Calculated properties

r²SCAN+D3(BJ) run on NbW₂S₅Te in Cm, -1.5% (010) biaxial strain, out-of-plane dimension fixed finished: mean distance to the nearest neighbour = 2.436 Å, shortest distance from W to its first shell of neighbours = 2.374 Å, longest distance from W to its first shell of neighbours = 2.704 Å
DFT (PBEsol) run on Hf₃Pd₂NiGaAl₂, slab model of the (010) surface, thickness ≈ 12 Å, indexed as {10-10} in the underlying hexagonal cell, Pt substituted for the outermost Pd finished: mean distance to the nearest neighbour = 2.587 Å, height between the outermost atoms = 10.56 Å, distance from a replaced site to the nearest atom of the rest of the film = 2.640 Å
DFT (r2SCAN) run on magnesium cadmium zinc sulfide MgCd₂ZnS₄ in P-42m, in the MgCd₂ZnSe₄ lattice finished: mean distance to the nearest neighbour = 2.530 Å, mean distance from the S site to its 4 nearest neighbours = 2.586 Å
hybrid DFT (HSE06) run on barium molybdenum oxide Ba₃MoO₆ in C2/m, (010) facet, 12.1-Å-thick slab finished: mean distance to the nearest neighbour = 2.117 Å, distance between the film's outermost nuclei = 11.46 Å, shortest distance between two atoms = 1.761 Å
DFT (r2SCAN) run on Rh-Pt-Al compound RhPt₄Al₅ in P4/m, (101) facet, 8.5-Å-thick slab finished: mean distance to the nearest neighbour = 2.485 Å, distance between the film's outermost nuclei = 7.590 Å, shortest distance between two atoms = 2.433 Å